Crystal & Symmetry & Functional & Electron density of states mass [m_e] & Effective density of conduction states at 300 K [per cm³] & Distance to the next conduction band [eV] & Hole mass [m_e] & Hole density of states mass [m_e] & Effective density of valence states at 300 K [per cm³] \\
\hline
NaTm(CO3)2 & C2/c, No. 15 & r2SCAN & 1.1 & 3e+19 & 0.82 & 2.6 & 4.1 & 2.1e+20 \\